At the r²SCAN+U level, VB2O4 (P2_1/c, no. 14) shows a bulk modulus B of 190 GPa. At the r²SCAN level, ZrScAs2 (R-3m, no. 166) shows a bulk modulus B of 108 GPa. According to r²SCAN+rVV10, Ca3Ba3As4P2 (P-62m, no. 189) (at 300 K) has a third-order force as a percentage of the second-order force for classical thermal displacements of 21, a four-phonon share of heat-carrying phonon scattering in per cent of 8 and a coherence contribution to lattice thermal conductivity in percent of 8. According to r²SCAN+D3(BJ), Bi2Cu2O2SSe (P4mm, no. 99) (+2.4% uniaxial strain along [001]) (remark: doubtful) has a lowest zone-center optical phonon frequency (negative if imaginary) of 47.05 cm⁻¹. According to r²SCAN, RhMnP (Pnma, no. 62) has a zz component of the Mn electric-field-gradient tensor in its principal axis system of -2.09 ×10²¹ V/m², an EFG asymmetry (Mn) of 0.09, an abs(C_Q) for Mn of 16.7 MHz, a max. NQR freq. (Mn) of 4.99 MHz, a zz component of the Rh electric-field-gradient tensor in its principal axis system of -0.50 ×10²¹ V/m² and an EFG asymmetry (Rh) of 0.56. At the HSE06 level, aluminum at the germanium position in quartz-type germanium(IV) oxide shows a charge-state transition level (+/0) referenced to the VBM of 0.51 eV, a charge-state transition level (+/0) under the CBM of 4.95 eV, a charge-state transition level (0/-) referenced to the VBM of 1.45 eV and a charge-state transition level (0/-) under the CBM of 4.02 eV. At the PET-MAD-S 1.6 (machine-learned potential) level, SrTiH4 (R-3m) (at 4 GPa) shows an atomic volume of 10 Å3/atom. At the HSE06 level, molybdenum hemicarbide (P-3m1, no. 164) (remark: without LO-TO splitting) shows a highest Γ-point phonon frequency of 631 cm⁻¹. According to r²SCAN, Re3YbO12 (P6_3/m, no. 176) has an electron density-of-states effective mass of 12 m0, a conduction band effective density of states N_c at room temperature of 1e+21 cm⁻³, a spacing of the two lowest conduction bands in the spin channel of the CBM of 0.00 eV, an energy of the opposite-spin conduction band minimum above the CBM of 3.30 eV, an effective mass of a hole (m*_h) of 14 m0 and a density-of-states mass m_d* for holes of 12 m0. At the HSE06 level, TmDyK2S4 (P2/m, no. 10) (remark: 4f levels left out) shows a theoretical band gap of 3.2 eV. According to r²SCAN, Al2WHf3 (P-3m1, no. 164) has an atomic volume of 18 Å3/atom. According to r²SCAN, Ge2Si11C (Imm2, no. 44) has an a of 3.755 Å, a unit-cell edge length b of 3.759 Å, a c lattice constant of 37.35 Å, a volumetric mass density of 2.937 g/cm^3, a mean nearest-neighbour distance of 2.287 Å and a shortest C–X distance (X in the first shell) of 2.113 Å. According to r²SCAN, Nb2V3Mn (P63/mmc) has an abs(C_Q) for V of 0.637 MHz, a max. NQR freq. (V) of 0.128 MHz, a zz component of the Mn electric-field-gradient tensor in its principal axis system of -0.89 ×10²¹ V/m², an EFG asymmetry (Mn) of 0.09, an abs(C_Q) for Mn of 7.11 MHz and a max. NQR freq. (Mn) of 2.13 MHz. According to r²SCAN+rVV10, ThRbSe2Cl (P2_1/m, no. 11) has an energy above the convex hull of 62 meV per atom, a cohesive energy of 4.85 eV atom⁻¹, a volumetric mass density of 4.84 g/cm^3 and a heat of formation with spin-orbit effects included of -2.073 eV atom⁻¹. At the HSE06 level, VAl2O5 (Cmcm, no. 63) shows a theoretical minimum direct energy gap of 2.27 eV. At the optB88-vdW level, NbTi2N3 (Immm, no. 71) (-3% biaxial strain in the (010) plane) shows a theoretical band gap of 0.0 eV. According to r²SCAN, Au2AgBa4 (Pnma, no. 62) has an enthalpy of formation of -0.5 eV atom⁻¹. At the r²SCAN level, Ni_i migration in corundum aluminum(III) oxide (neutral) (remark: this method missed its lab check) shows a migration energy for three-dimensional diffusion of 1.48 eV. According to r²SCAN, Ir4VNb3 (P2/m, no. 10) has a 4d orbital population per Nb atom (occupied states) of 4.2, an E_F-referenced center of mass of the occupied Nb 4d partial DOS of -2.85 eV, a 3d orbital population per V atom (occupied states) of 3.8, an E_F-referenced center of mass of the occupied V 3d partial DOS of -2.05 eV, a 5d orbital population per Ir atom (occupied states) of 7.9 and an E_F-referenced center of mass of the occupied Ir 5d partial DOS of -3.31 eV. According to HSE06, Al2Cs3H9 (P6_3/mmc, no. 194) has a theoretical minimum direct energy gap of 4.47 eV and a theoretical band-gap energy (incl. SOC) of 4.34 eV. At the r²SCAN level, Sn5Ni3Y2 (Cmc2_1, no. 36) shows an electronic DOS at the Fermi energy of 0.37 per eV per atom. At the HSE06+SOC level, valence-band holes in caesium dihydrogen phosphate (P2_1, no. 4) (remark: The holes are so heavy that they may hop rather than move in bands, which the calculation assumes) shows a Seebeck coefficient at 900 K and a carrier concentration of 1e+18 cm⁻³ of 818 uV/K, a Seebeck coefficient at 900 K and a carrier concentration of 1e+19 cm⁻³ of 619 uV/K, a Seebeck coefficient at 900 K and a carrier concentration of 1e+20 cm⁻³ of 420 uV/K and a Seebeck coefficient at 900 K and a carrier concentration of 1e+21 cm⁻³ of 219 uV/K. According to r²SCAN+rVV10 shifted to the HSE06 gap, C14H22Cl4N2NiO10 (P-1, no. 2) has a direct absorption onset at α = 1 μm⁻¹ of 5.46 eV, a theoretical absorption onset energy minus bandgap of 0.53 eV, a direct absorption onset at α = 10 μm⁻¹ of 5.69 eV, a direct absorption coefficient at 589 nm of 0.00 per μm and a theoretical maximum power conversion efficiency of a 0.5 μm thick solar cell from direct absorption of 0.0 %. According to r²SCAN with HSE06 band edges, crystalline Mo3WN4 deposited on a-Al2O3, interfacial oxygen 7 nm⁻² (remark: a learned potential made the glass; doubtful) has a hole barrier height of 3.424 eV.